Computed values

NbNiIr [P63/mmc] by DFT-r2SCAN => ε″ (interband, 0.5 eV) 60, ε″ (interband, 0.75 eV) 49, ε″ (interband, 1 eV) 40, ε″ (interband, 1.25 eV) 39, ε″ (interband, 1.5 eV) 28, ε″ (interband, 2 eV) 19
La₂Rh₅As₂ [#123] by DFT-r2SCAN => cell volume per atom 18 Å3/atom